First-principles data

| crystal | symmetry | case | functional | remark | result |
|---|---|---|---|---|---|
| ZrRuAs | P-62m, no. 189 | (10-10)-oriented surface, outermost layer ZrRuAs, subsurface Ru and, on the other side, outermost layer Ru, subsurface As | r2SCAN meta-GGA | - | average surface energy 1.94 J/m²; mean tensile surface stress τ (in-plane average) 3.3 N/m |
| C9H8BrNS | P-1, no. 2 | - | rVV10 | doubtful | electron effective mass m* 3.75 m_e |
| Ba3V4S13 | C2/c, no. 15 | - | r²SCAN+rVV10 | - | hole mass 8° off the bc-plane normal 2.3 m_e; mh* along b 2.5 m_e; effective hole mass along a direction tilted 8° from the c axis 5.2 m_e |
| Ba2ZnZrTe5 | Cmc2_1, no. 36 | - | r²SCAN+rVV10 | - | zinc electric field gradient (Vzz) 5.68 ×10²¹ V/m²; ηQ(Zn) 0.43; magnitude of CQ(Zn) 16.7 MHz; highest-frequency Zn NQR line 4.86 MHz; zirconium electric field gradient (Vzz) -5.23 ×10²¹ V/m²; ηQ(Zr) 0.05 |
| orthorhombic LaBO3 | - | - | HSE06 hybrid DFT | - | calculated minimum direct band gap 6.72 eV; calculated band gap including spin-orbit coupling 6.68 eV |
| Ni2AuAl3 | P4/mmm, no. 123 | - | r2SCAN meta-GGA | - | 3d orbital population per Ni atom (occupied states) 9.0; occupied Ni 3d band centre relative to EF -2.45 eV; 5d orbital population per Au atom (occupied states) 9.6; occupied Au 5d band centre relative to EF -6.00 eV; 3p orbital population per Al atom (occupied states) 2.4; occupied Al 3p band centre relative to EF -4.77 eV |
| Ni2Si | Pnma | dilute Ru solute | r2SCAN meta-GGA | it replaces Ni; with a chemical potential of -0.64 eV for the replaced atom | dissolution energy from the elemental solute -0.58 eV |
| Sr2CoRuSi2 | P-4m2 | - | r²SCAN+rVV10 | - | shear modulus G 31.8 GPa; Young modulus 74.8 GPa; Poisson's ratio σ 0.17; crystallographic density Dx 4.58 g/cm3; bulk modulus under hydrostatic loading 26.5 GPa; universal elastic anisotropy index 3.4 |
| CaRuCu | Imma, no. 74 | - | r2SCAN meta-GGA | - | calcium electric field gradient (Vzz) -1.70 ×10²¹ V/m²; ηQ(Ca) 0.27; magnitude of CQ(Ca) 1.68 MHz; highest-frequency Ca NQR line 0.357 MHz; ruthenium electric field gradient (Vzz) 16.1 ×10²¹ V/m²; ηQ(Ru) 0.07 |
| K2ThI2Br4 | I4/mmm | - | r²SCAN+rVV10 | - | calculated band gap 4.00 eV |
| AlN/InAlN (In content 37.5%) heterojunction, pseudomorphic on GaN(0001) | - | - | HSE06+SOC | - | ΔEc (In0.375Al0.625N relative to AlN) -1.766 eV; calculated energy gap of AlN 5.080 eV; calculated energy gap of In0.375Al0.625N 2.795 eV |
| V7Ir6 | R-3m, no. 166 | - | r2SCAN meta-GGA | - | crystallographic density Dx 13.3 g/cm3 |
| Sr2RuZnO6 | C2/m, no. 12 | - | PBEsol+DMFT | - | largest long-lived d-shell local moment in the paramagnetic state 1.412 Bohr magnetons; largest equal-time local magnetic moment of any d shell 2.097 Bohr magnetons |
| Ti6BSe2 | P-62m, no. 189 | - | r2SCAN meta-GGA | - | elastic constant C11 262 GPa; elastic constant C12 121 GPa; elastic constant C13 80.6 GPa; elastic constant C33 276 GPa; elastic constant C44 97.1 GPa |
| LaFeP2 | P4/nmm, no. 129 | - | r2SCAN meta-GGA | - | lanthanum electric field gradient (Vzz) -9.47 ×10²¹ V/m²; ηQ(La) 0.03; magnitude of CQ(La) 47.2 MHz; highest-frequency La NQR line 10.1 MHz; iron electric field gradient (Vzz) -0.54 ×10²¹ V/m²; ηQ(Fe) 0.86 |
| CaMgZnAs2 | P3m1, no. 156 | temperature: 900, bands: hse06, carriers: electrons, doping: 19 | strained cells' stresses (r²SCAN+rVV10) | - | longitudinal modulus used as AMSET input 118 GPa |